At the r²SCAN level, the Zr-Ru-Ga compound Zr5Ru6Ga (Immm, orthorhombic) shows a permittivity at 633 nm (ε1) of 11 and a permittivity at 633 nm (ε2) of 22. According to r²SCAN, the Sc-Zn-Al compound ScZnAl (P63/mmc, hexagonal) has a permittivity at 633 nm (ε1) of -0.94 and a permittivity at 633 nm (ε2) of 13. At the r²SCAN level, strontium nickel palladium arsenide (SrNiPdAs2) (P4/nmm, tetragonal) shows a permittivity at 633 nm (ε1) of -5.1 and a permittivity at 633 nm (ε2) of 7.5. At the r²SCAN level, Ni5SbAs (P4/mmm, tetragonal) shows a permittivity at 633 nm (ε1) of -2.0 and a permittivity at 633 nm (ε2) of 18. According to r²SCAN, calcium nickel phosphide (Ca3Ni2P3) (Cmcm, orthorhombic) has a permittivity at 633 nm (ε1) of 1.6 and a permittivity at 633 nm (ε2) of 6.7. At the r²SCAN level, cobalt nickel indium boride (CoNi2InB) (P4/mmm, tetragonal) shows a permittivity at 633 nm (ε1) of -1.8 and a permittivity at 633 nm (ε2) of 14. At the r²SCAN level, the Ca-Y-Cu compound CaYCu2 (Amm2, orthorhombic) shows a permittivity at 633 nm (ε1) of -11 and a permittivity at 633 nm (ε2) of 8.9. According to r²SCAN, Mg3Ag3AuZn2 (P-62m) has a permittivity at 633 nm (ε1) of -18 and a permittivity at 633 nm (ε2) of 13.